Simulation summary

HSE06, with r2SCAN's spin-orbit correction gives orthorhombic GaY3O6 [Cmc2_1] (wavelength: 850, thickness: 1000, diameter: 20, bias: 1, gap: HSE06, bands: semilocal) a calculated band gap in the photodiode of 5.45 eV.
HSE06, with r2SCAN's spin-orbit correction gives monoclinic AlYSe3 [Pm] a calculated band gap in the photodiode of 2.43 eV.